When Ag₄Mg₂La (I4/mmm) is calculated with PET-OMAD-S (machine-learned potential), the unit cell volume (Z = 2) is 284.7 Å³.
We ran GGA-PBEsol on PdSi (Pm-3m) and found that its volume of the conventional unit cell (Z = 1) is 27.78 Å³.
When AgLi₄I (R-3m) is calculated with r2SCAN+rVV10, the volume of the unit cell (hexagonal axes, Z = 6) is 737.3 Å³ and the volume per atom is 20.48 Å³.
We ran r2SCAN+SOC on Mo2Ru3Al (Cmmm) and found that its volume of the conventional unit cell (12 atoms) is 170.2 Å³.
When NbWMo2S8 (Pmm2) is calculated with rev-vdW-DF2, the volume of the conventional unit cell is 217.5 Å³, the number of atoms in the cell is 12 and the volume per atom is 18.12 Å³.
When ZnCd₂S₃ (P3m1) is calculated with Stillinger-Weber (force field), the unit-cell volume (6 atoms) is 137.9 Å³.
When LuTlRb₂Cl₆ (P4/mmm) is calculated with r²SCAN, the unit-cell volume (Z = 1) is 356.2 Å³.
We ran r2SCAN+rVV10 on SbOCl (P2₁/c) and found that its unit cell volume (Z = 8) is 536.6 Å³.
We ran r²SCAN on SnCu₂BaSe₄ (Ama2) and found that its volume of the unit cell is 854.4 Å³ and its number of atoms in the cell is 32.
When CuLaGeI (R-3m) is calculated with rev-vdW-DF2, the unit cell volume (hexagonal axes, Z = 6) is 662.6 Å³ and the volume per atom is 27.61 Å³.
When AlPbPt₆ (P4/mmm) is calculated with mBEEF, the unit cell volume (Z = 1) is 122.8 Å³.
When PbSe (P63/mmc) is calculated with r²SCAN, the cell volume V is 144.1 Å³, the number of atoms in the cell is 4 and the volume per atom is 36.03 Å³.
When YRhGa4Al (P4/mmm) is calculated with r²SCAN, the unit cell volume (7 atoms) is 125.6 Å³.
When CsCl-type CuSc is calculated with r2SCAN+rVV10, the unit cell volume is 33.52 Å³, the number of formula units Z is 1 and the volume per atom is 16.76 Å³.
When LaSr₂NaTe₄ (P2/m) is calculated with GGA-PBEsol, the unit cell volume (Z = 1) is 276.8 Å³ and the volume per atom is 34.60 Å³.
When AgRhCa₂N (P4/mmm) is calculated with r2SCAN+SOC, the unit-cell volume is 95.67 Å³ and the number of atoms in the cell is 5.
We ran optB88-vdW on GeSi₅N₈ (Pm) and found that its cell volume V is 153.0 Å³, its number of formula units Z is 1 and its volume per atom is 10.93 Å³.
When BiSn₂Sb₃Te₈ (Cm) is calculated with rev-vdW-DF2, the volume of the conventional unit cell is 923.9 Å³ and the number of atoms in the cell is 28.
We ran r²SCAN on BAl₄PAs₄ (Cm) and found that its cell volume V is 412.7 Å³ and its number of atoms in the cell is 20.
When Al₅CuRh₄ (P4/mmm) is calculated with PET-OMat-S (machine-learned potential), the conventional cell volume (10 atoms) is 134.9 Å³ and the volume per atom is 13.49 Å³.
When ZnGaInO₄ (R3m) is calculated with CHGNet 0.3.0 (machine-learned potential), the cell volume V (hexagonal axes, Z = 3) is 255.6 Å³.
When wurtzite GaP (P6₃mc) is calculated with PET-OMAD-S (machine-learned potential), the unit cell volume is 80.43 Å³ and the number of formula units Z is 2.
We ran r²SCAN on Mo₆ScMg₂BiO₂₄ (P2₁) and found that its unit cell volume (68 atoms) is 1163 Å³.
When SrCaTi2O6 (I-42m) is calculated with CHGNet 0.3.0 (machine-learned potential), the unit cell volume is 237.5 Å³ and the number of formula units Z is 2.